Calculated properties

cubic CdO2 (Pa-3) was studied in HSEsol, where its unit-cell volume equals 145.2 Å³ and its number of formula units Z equals 4.